formula  symmetry  system  theory  remark  result
Al3O3N  No. 166  F_O, in the growth limit that most favours this defect  r2SCAN with HSE06 band edges  further charges may be stable  formation energy in the +1 charge state with the Fermi level at the valence band maximum -2.34 eV; formation energy in the -1 charge state with the Fermi level at the valence band maximum 9.00 eV
Cu4SiP8  No. 88  S_P, 16f position, fractional coordinates 0.09, 0.14, 0.37, synthesis conditions most favouring the defect  r2SCAN with HSE06 band edges  -  formation energy in the +1 charge state with the Fermi level at the valence band maximum 0.24 eV; formation energy in the 0 charge state with the Fermi level at the valence band maximum 1.50 eV; formation energy in the -1 charge state with the Fermi level at the valence band maximum 2.99 eV